Computed values

According to r²SCAN, KMoF₄ (P2₁/c, monoclinic) has a density ρ of 3.71 g/cm³, an energy above the convex hull of competing phases of 12 meV/atom and an atomization energy per atom of 4.47 eV atom⁻¹.

According to HSE06+D3, CGa4Cl6O (R3m) has a density ρ of 2.704 g/cm³, an average nearest-neighbor distance ⟨d_NN⟩ of 1.988 Å, a unit cell dimension a of 12.42 Å, a lattice constant c of 7.165 Å and a Ga-site bond distance averaged over the first neighbor shell of 2.248 Å.

According to r²SCAN, Rb₂Cu₂TeS (Immm, orthorhombic) has a density ρ of 3.29 g/cm³ and an atomization energy per atom of 3.11 eV atom⁻¹.

At the r²SCAN level, La₆NbNi (P4/nmm, tetragonal) shows a density ρ of 6.26 g/cm³, an atomization energy per atom of 4.35 eV atom⁻¹ and a D(E_F) of 1.07 per eV per atom.

According to r²SCAN, PbZrO₄ (I4₁/a, tetragonal) has a density ρ of 8.24 g/cm³, an energy above the convex hull of competing phases of 47 meV/atom and an atomization energy per atom of 5.62 eV atom⁻¹.

At the r²SCAN level, Ba₃Ni (Cmmm, orthorhombic) shows a density ρ of 3.96 g/cm³, an atomization energy per atom of 2.61 eV atom⁻¹ and a D(E_F) of 0.81 per eV per atom.

At the r²SCAN level, PbY₂ZrO₆ (R3, rhombohedral) shows a density ρ of 6.54 g/cm³, an energy above the convex hull of competing phases of 96 meV/atom and an atomization energy per atom of 6.61 eV atom⁻¹.

According to GGA-PBEsol, Hf4InGa (C2/m) has a density ρ of 12.34 g/cm³, an average nearest-neighbor distance ⟨d_NN⟩ of 2.924 Å, a unit cell dimension a of 10.49 Å, a cell parameter along the b axis of 3.207 Å, a lattice constant c of 7.722 Å and a lattice angle β of the conventional cell of 111.5 degrees.

At the r²SCAN level, V₂IrC (P6₃/mmc, hexagonal) shows a density ρ of 11.16 g/cm³, an energy above the convex hull of competing phases of 10 meV/atom, an atomization energy per atom of 6.64 eV atom⁻¹ and a D(E_F) of 0.62 per eV per atom.

At the r²SCAN level, Sc2WN4 (Pmma) shows a density ρ of 6.16 g/cm³ and an atomization energy per atom of 6.43 eV atom⁻¹.

At the r²SCAN level, PrNiIn₄ (Cmcm, orthorhombic) shows a density ρ of 8.07 g/cm³, an energy above the convex hull of competing phases of -3 meV/atom and a D(E_F) of 0.37 per eV per atom.

At the r²SCAN level, GdTiTaO6 (P312) shows a density ρ of 7.00 g/cm³, an energy above the convex hull of competing phases of 41 meV/atom and an atomization energy per atom of 7.17 eV atom⁻¹.

According to r2SCAN+rVV10, amorphous HfO₂-ZrO₂-Al₂O₃-Ta₂O₅ (31.3 mol% ZrO₂, 10.8 mol% Al₂O₃ and 9.6 mol% Ta₂O₅, balance HfO₂) (remark: a learned potential made the glass) has a density ρ of 7.473 g/cm³, an elastic modulus (E) of 144.949 GPa, a ⟨CN_cation⟩ of 6.193, a bond length (mean) of 2.063 Å and a per-atom formation energy of -3.498 eV atom⁻¹.

At the r²SCAN level, BaSrMgZnN (Pmmm, orthorhombic) (superlattice period 3 + 3) shows a density ρ of 4.218 g/cm³, an average nearest-neighbor distance ⟨d_NN⟩ of 2.634 Å, a unit cell dimension a of 4.139 Å, a cell parameter along the b axis of 5.542 Å, a lattice constant c of 16.92 Å and an avg. distance from Ba to its 2 NNs of 2.858 Å.

At the r2SCAN+rVV10 level, BaHf₃Sb₄ (Fmmm, orthorhombic) shows a density ρ of 8.90 g/cm³, an energy above the convex hull of competing phases of 24 meV/atom, an atomization energy per atom of 4.95 eV atom⁻¹ and a D(E_F) of 0.29 per eV per atom.

At the r2SCAN+rVV10 level, amorphous La₂O₃-SrO (40.8 mol% La₂O₃, balance SrO) (remark: a learned potential made the glass) shows a density ρ of 5.41 g/cm³.

According to r2SCAN+rVV10, Pb₇SCl₁₂ (R-3, rhombohedral) has a density ρ of 4.78 g/cm³, an energy above the convex hull of competing phases of 101 meV/atom and an atomization energy per atom of 3.31 eV atom⁻¹.

According to r2SCAN+rVV10, amorphous La₂O₃-Ta₂O₅ (50 mol% Ta₂O₅, balance La₂O₃) (remark: a learned potential made the glass) has a density ρ of 7.26 g/cm³.

At the r²SCAN level, SrTa₂H₇ (Fd-3m, cubic) shows a density ρ of 8.23 g/cm³, an atomization energy per atom of 3.76 eV atom⁻¹ and a D(E_F) of 0.135 per eV per atom.

According to HSE06, GaAl₃SbPAs₂ (Imm2, orthorhombic) (Imm2 atomic arrangement with 100% mixed pairs) has a density ρ of 3.959 g/cm³, an average nearest-neighbor distance ⟨d_NN⟩ of 2.452 Å, a unit cell dimension a of 8.133 Å, a cell parameter along the b axis of 8.137 Å and a lattice constant c of 11.49 Å.

At the r²SCAN level, AuAs (P-3m1, trigonal) shows a density ρ of 10.46 g/cm³, an average nearest-neighbor distance ⟨d_NN⟩ of 2.469 Å, a unit cell dimension a of 4.098 Å, a lattice constant c of 5.934 Å and an average distance from the Au site to its 3 nearest neighbors of 2.542 Å.

According to r2SCAN+D3(BJ), ordered ZrTe₀.₇₅Se₁.₂₅ (Cm, monoclinic) has a density ρ of 5.680 g/cm³, an average nearest-neighbor distance ⟨d_NN⟩ of 2.738 Å, a unit cell dimension a of 13.37 Å, a cell parameter along the b axis of 7.710 Å, a lattice constant c of 6.485 Å and a lattice angle β of the conventional cell of 91.52 degrees.

At the r2SCAN+rVV10 level, amorphous GeO₂-doped ZnO (21 mol% GeO₂) (remark: a learned potential made the glass) shows a density ρ of 5.24 g/cm³.

According to r2SCAN+rVV10, ZnGaPS (R3m, rhombohedral) has a density ρ of 4.16 g/cm³, an energy above the convex hull of competing phases of 25 meV/atom and an atomization energy per atom of 3.55 eV atom⁻¹.